Formula & Space group & Functional & Result \\
\hline
K$_{2}$LiNbO$_{4}$ & #14 & r2SCAN meta-GGA & valence-band separation E$_{v1}$ − E$_{v2}$ 0.00 eV \\
Nb$_{3}$GaC$_{2}$ & #194 & r2SCAN meta-GGA & optical reflectivity R at 450 nm 53 %; optical reflectivity R at 550 nm 61 %; optical reflectivity R at 633 nm 63 %; optical reflectivity R at 650 nm 64 % \\